Within an estimate of the branch point (r2SCAN+rVV10), TlGa3O6 (space group Pna21) is found to have a charge neutrality level (CNL) measured from the top of the valence band of 2.87 eV.